Simulation summary

monoclinic Cl1 I1 Mg1 [#12] by r2SCAN+rVV10 shifted to the HSE06 gap → static refractive index n(0) 1.91, ε_inf 3.64, RI at 589 nm 1.95, Δn (long-wavelength limit) 0.035, double refraction for 589 nm light 0.041, V-number 30
ZrTe2(0001) [P-3m1] on a CaMg2As2(0001) [P-3m1] substrate by r2SCAN+rVV10 (remark: this method failed a lab check: work of separation) → interface separation energy 0.48 J m-2
orthorhombic N1 Ti2 Zr1 [#65] by RPA@r2SCAN (remark: doubtful: it includes the strain energy of another functional's geometry) → heat of formation -1.00 eV atom⁻¹
orthorhombic Ga1 Mg1 Pd6 [#65] by r2SCAN meta-GGA → mean Mg Bader volume 5.3 Å^3, mean Pd Bader volume 17.1 Å^3, mean Ga Bader volume 11.7 Å^3
triclinic ordered CsFeSn0.125Si1.875O6 [#1] by r2SCAN+U → heat of formation -2.61 eV atom⁻¹
triclinic F1 Lu1 Mo1 O4 [#2] by DFT (PBEsol) → average volume per atom 15.7 Å³ per atom
trigonal ordered SnTe0.25S1.75 [#156] by HSE06+D3(BJ) (remark: doubtful: it includes the strain energy of another functional's geometry) → heat of formation -0.51 eV atom⁻¹
WPd4Ag [Pmmm] by r2SCAN meta-GGA → unscreened free-carrier plasma energy ħω_p 5.28 eV, minimum principal-axis bare plasma energy ħω_p,min 4.03 eV, lowest plasmon excitation energy 9.03 eV, quasi-static Q_LSPR (−ε_1/ε_2) at 633 nm 0.17, α_s (opaque sample) 34 %, visible light transmission (VLT) through a 10 nm film 15 %